Within r2SCAN+rVV10, CsAgGa2Br8 [P-3] is found to have a calculated band gap of 2.92 eV.
the intermetallic Y2Rh2Au (100) surface [P4/mbm] (7.1 Å film) was studied in HSE06, where its density of states within about 0.2 eV of the Fermi level equals 0.348 states/eV per atom.
Within r2SCAN, the potassium actinium iridium oxide K2Ac2IrO7 [R-3c] is found to have a volume of 15.8 Å³/atom.
Within PBEsol, Nb6Cr [C2/m] (+1% biaxial strain in the (010) plane) is found to have a volume of 16.7 Å³/atom.
Within rVV10, ScHBrI [P63mc] is found to have a formation energy of -1.39 eV/atom.
intermetallic MgRuPdIn [F-43m] was studied in PBEsol+DMFT, where its largest lasting moment of a d shell in the paramagnet equals 0.154 μB, its largest instantaneous moment of a d shell equals 1.401 μB and its mass enhancement of the quasiparticles equals 1.254.
Mg3Ag4In2Ga2 [P-3m1] was studied in r2SCAN, where its electrons per atom (filled shells, Ag 4d) equals 9.8, its band centre from the Fermi level (filled shells, Ag 4d) equals -5.52 eV, its electrons per atom (filled shells, In 5s) equals 1.4, its band centre from the Fermi level (filled shells, In 5s) equals -5.32 eV, its electrons per atom (filled shells, In 5p) equals 2.3 and its band centre from the Fermi level (filled shells, In 5p) equals -2.89 eV.
Cr on Cu's site in Cu2BeSiS4 [I-42m] was studied in HSE06 (remark: further charges may be stable), where its transition level above valence band (+1/0) equals 0.85 eV, its transition level below conduction band (+1/0) equals 1.86 eV, its transition level above valence band (0/-2) equals 2.58 eV and its transition level below conduction band (0/-2) equals 0.13 eV.
Y2Sc2Sn2C [I4/mmm] was studied in r2SCAN, where its resistivity times mean free path along worst axis equals 444 ×10⁻¹⁶ Ω m².
the yttrium iron platinum germanide Y2FePt4Ge3 [P-4m2] was studied in r2SCAN, where its states at Fermi level with spin-orbit coupling equals 0.42 per eV per atom.
Al on Si's site in 4H-SiC [P63mc] (site 2b at 1/3 2/3 0.25, in the growth that favours it most) was studied in r2SCAN with HSE06 band edges (remark: further charges may be stable), where its formation energy with Fermi level in mid gap equals 0.56 eV.
Within HSE06 + SOC, electrons in Mg3ZnO4 [Cmmm] is found to have a Seebeck coefficient at 900 K (doping 1e+18 per cm³) of -493 μV/K, a Seebeck coefficient at 900 K (doping 1e+19 per cm³) of -298 μV/K and a Seebeck coefficient at 900 K (doping 1e+20 per cm³) of -125 μV/K.
intermetallic ErRhSn [P-62m] was studied in r2SCAN, where its reflectance (450 nm) equals 47 %, its reflectance (550 nm) equals 47 %, its reflectance (633 nm) equals 44 % and its reflectance (650 nm) equals 44 %.
Within r2SCAN, Yb3Ir4Ge13 [Pm-3n] is found to have a volume of 18.1 Å³/atom.
ordered Ba0.2Sr0.8Te [I4/mmm] was studied in r2SCAN+rVV10 shifted to the HSE06 gap, where its refractive index at long wavelengths equals 2.33, its electronic permittivity equals 5.43, its refractive index at 589 nm equals 2.51, its birefringence at long wavelengths equals 0.001, its birefringence at 589 nm equals 0.003 and its onset of direct absorption at 1 per μm equals 2.93 eV.
Within HSE06 + SOC, electrons in W3MoSe4S4 [P-6m2] is found to have a Seebeck coefficient at 300 K (doping 1e+18 per cm³) of -488 μV/K, a Seebeck coefficient at 300 K (doping 1e+19 per cm³) of -292 μV/K, a Seebeck coefficient at 300 K (doping 1e+20 per cm³) of -105 μV/K and a Seebeck coefficient at 300 K (doping 1e+21 per cm³) of -35 μV/K.
the rubidium silver platinum fluoride RbAgPtF6 [P312] was studied in r2SCAN, where its energy above hull equals 28 meV/atom, its cohesive energy equals 3.51 eV/atom, its density equals 4.80 g/cm³ and its formation energy with spin-orbit coupling equals -1.908 eV/atom.
Within PBEsol+DMFT at 600 K with a fixed double counting, paramagnetic, intermetallic Fe17Ni12 [I-43m] is found to have a paramagnet's gap by DMFT of 0.0 eV, a largest instantaneous local moment along one axis by DMFT of 2.77 μB and a lasting local moment by DMFT of 2.53 μB.
C26H22N6 [P-1] was studied in r2SCAN+rVV10, where its nearest neighbours (C–H) equals 1.08 Å, its nearest neighbours (C–N) equals 1.32 Å, its nearest neighbours (N–N) equals 1.35 Å and its nearest neighbours (C–C) equals 1.39 Å.
the yttrium osmium chloride Y6OsCl10 [P-1] was studied in r2SCAN+rVV10, where its mean Bader basin volume (Y) equals 15.8 Å³, its mean Bader basin volume (Os) equals 36.3 Å³ and its mean Bader basin volume (Cl) equals 32.8 Å³.
eldfellite-type NaVS2O8 (at 300 K) was studied in r2SCAN+U, where its median speed (heat carriers along the best direction) equals 2.5 km/s.
Mobile electrons in Li3B7O12 [P-1] was studied in HSE06 + SOC, where its Seebeck coefficient at 600 K (doping 1e+18 per cm³) equals -544 μV/K, its Seebeck coefficient at 600 K (doping 1e+19 per cm³) equals -348 μV/K, its Seebeck coefficient at 600 K (doping 1e+20 per cm³) equals -164 μV/K and its Seebeck coefficient at 600 K (doping 1e+21 per cm³) equals -42 μV/K.
the yttrium gold germanide Y2AuGe3 [Fmmm] was studied in r2SCAN, where its mean Bader charge (Y) equals 1.69 e, its mean Bader charge (Au) equals -1.34 e and its mean Bader charge (Ge) equals -0.68 e.
intermetallic NiCuGaAl [F-43m] was studied in r2SCAN, where its states at the Fermi level equals 0.22 per eV per atom.